rhombohedral Sn₇Te₁₀ (R3̄m) by r2SCAN+rVV10 → phonon entropy at 50 K 160 J/(mol K), phonon entropy at 100 K 376 J/(mol K), phonon entropy at 200 K 646 J/(mol K), phonon entropy at 298 K 809 J/(mol K), phonon entropy at 600 K 1103 J/(mol K), phonon entropy at 1000 K 1319 J/(mol K)
amorphous Ni–Ta (51 at.% Ni and 49 at.% Ta) by r2SCAN (remark: a learned potential made the glass) → S_vib(300 K) 4.22 k_B per atom, ZPVE 29.8 meV per atom
rhombohedral LiScSe₂ (R3̄m) by r2SCAN → heat capacity Cv at 50 K 25.6 J/(mol K), heat capacity Cv at 100 K 62.8 J/(mol K), heat capacity Cv at 200 K 87.6 J/(mol K), heat capacity Cv at 298 K 94.0 J/(mol K), heat capacity Cv at 600 K 98.4 J/(mol K), heat capacity Cv at 1000 K 99.2 J/(mol K)
trigonal HfCo₂P₂(112̄0) (P3̄m1), 12.7-Å-thick slab by PBEsol+DMFT → γ 15.155 mJ/(mol K²)
cubic inverse perovskite Ba₃SbN by r2SCAN+rVV10 → energy above the convex hull 63 meV per atom, cohesive energy (E_coh) 3.92 eV/atom, total DOS at the Fermi energy 0.03 per eV per atom, Sommerfeld constant without mass enhancement 0.35 mJ/(mol K²), density 5.53 g/cm3, formation energy per atom including spin-orbit coupling -1.071 eV/atom
orthorhombic MgNbB₄ (Immm) by r2SCAN → energy above the convex hull 11 meV per atom, cohesive energy (E_coh) 6.00 eV/atom, total DOS at the Fermi energy 0.19 per eV per atom, Sommerfeld constant without mass enhancement 2.64 mJ/(mol K²), density 4.80 g/cm3
orthorhombic TiPdSi (Pnma) by r2SCAN+DMFT at 600 K with a fixed double counting → magnetic-ion share of the DMFT DOS at the gap edge where that share is smaller (0 if gapless or if a wide band sets the gap) 0.00 %, electronic heat capacity coefficient by DMFT 0.81 mJ/(mol K²)
Hg2Pt3SnS6 (P-3m1) by r2SCAN → energy above the convex hull 0.0 meV per atom, cohesive energy (E_coh) 3.73 eV/atom, total DOS at the Fermi energy 0.12 per eV per atom, Sommerfeld constant without mass enhancement 3.5 mJ/(mol K²), density 8.72 g/cm3, formation energy per atom including spin-orbit coupling -0.473 eV/atom
Ce2Co2Ge2C (C2/m) by r2SCAN → energy above the convex hull 0.0 meV per atom, cohesive energy (E_coh) 5.24 eV/atom, total DOS at the Fermi energy 0.74 per eV per atom, Sommerfeld constant without mass enhancement 12.11 mJ/(mol K²), density 7.62 g/cm3
cubic MnCu₃ (Pm3̄m) by r2SCAN → mean atomic volume Vat (T = 300 K) 12.59 A^3/atom, mass density at 300 K 8.10 g/cm3, static bulk modulus 136 GPa, K(T = 0 K) 132 GPa, K(T = 300 K) 127 GPa, Cp(300 K) 98.4 J/(mol K)
B2 YbRu by r2SCAN → energy above the convex hull 140 meV per atom, cohesive energy (E_coh) 4.20 eV/atom, total DOS at the Fermi energy 1.53 per eV per atom, Sommerfeld constant without mass enhancement 7.22 mJ/(mol K²), density 12.32 g/cm3, formation energy per atom including spin-orbit coupling -0.104 eV/atom
monoclinic Ti₂Si₂O₇ (C2/m) by harmonic phonons (r2SCAN, with PBEsol+U's Born charges) → upper edge divided by lower edge of the lowest-frequency gap in the r2SCAN phonon spectrum (set to 1 without a gap) 1.17, phonon zero-point energy computed with the r2SCAN functional 88.8 meV per atom, DFT (r2SCAN) vibrational entropy at T = 298 K 162 J/(mol K), molar heat capacity at constant volume at 298 K (harmonic, r²SCAN) 182 J/(mol K)